crystal; space group; case; theory; remark; result
o-HfO2; Pca21, No. 29; H interstitial defect; DFT-HSE06; -; "E(+/−) - E_VBM 4.02 eV; E_CBM - E(+/−) 2.07 eV"
ZnSiSb2; I-42d; P on Si's site; r2SCAN+rVV10 with HSE06 band edges; -; "E(+/0) - E_VBM 0.65 eV; E_CBM - E(+/0) 0.53 eV; E(0/−) - E_VBM 0.91 eV; E_CBM - E(0/−) 0.26 eV"
M-Ta3LiO8; -; Ti dopant on a Ta site, on the 8f position with (x, y, z) = (0.24, 0.09, 0.75); r2SCAN with HSE06 band edges; -; "E(−/2−) - E_VBM 4.67 eV; E_CBM - E(−/2−) 0.27 eV"
2H-MoTe2; -; missing Te atom; DD-RSH-CAM; -; "E(0/−) - E_VBM 0.45 eV; E_CBM - E(0/−) 0.69 eV"
glassy indium-gallium-zinc-oxygen (14.3 at.% In, 14.3 at.% Ga, 14.3 at.% Zn and 57.1 at.% O); -; As dopant on a Ga site, mean across sites; DFT-HSE06; "this method failed its lab check; a learned potential made the glass; often metastable"; "E(2+/+) - E_VBM 2.93 eV; E_CBM - E(2+/+) -0.17 eV"
InBa3Se4Br; I4/mcm, No. 140; missing Ba atom, Wyckoff site 8h, x = 0.15, y = 0.65, z = 0; DFT-HSE06; further charges may be stable; "E(2+/0) - E_VBM 0.71 eV; E_CBM - E(2+/0) 2.44 eV; E(0/2−) - E_VBM 0.95 eV; E_CBM - E(0/2−) 2.20 eV"
HgNa4P2; R-3m, No. 166; Hg self-interstitial; r2SCAN+rVV10 with HSE06 band edges; -; "E(2+/0) - E_VBM 0.22 eV; E_CBM - E(2+/0) 1.37 eV"
ZrP2S6; P42/m; O on S's site, site 8k at 0.21 0.31 0.18; r2SCAN with HSE06 band edges; -; "E(+/0) - E_VBM 0.13 eV; E_CBM - E(+/0) 2.37 eV"
beta-Mg2Si; -; P dopant on a Si site; DFT-HSE06; further charges may be stable; "E(+/0) - E_VBM 0.56 eV; E_CBM - E(+/0) 0.00 eV"
YScO2Se; P21/m; N on O's site, site 2e at 0.97 0.25 0.1; DD-RSH-CAM; -; "E(+/−) - E_VBM 0.90 eV; E_CBM - E(+/−) 2.93 eV"
Zn2CaSb2; P-3m1, No. 164; Sb self-interstitial; DFT-HSE06; further charges may be stable; "E(0/−) - E_VBM 0.00 eV; E_CBM - E(0/−) 0.50 eV"
glassy scandium-oxygen (40 at.% Sc and 60 at.% O); -; Br dopant on an O site, mean across sites; DFT-HSE06; "this method failed its lab check; a learned potential made the glass"; "E(+/0) - E_VBM 4.69 eV; E_CBM - E(+/0) 0.79 eV; E(0/−) - E_VBM 5.12 eV; E_CBM - E(0/−) 0.36 eV"